According to PBEsol, quasi-harmonic to first order, hexagonal GdCo₃B₂ [P6/mmm] has a c-axis coefficient of thermal expansion α_c at 300 K calculated with PBEsol of 16.4 ppm/K.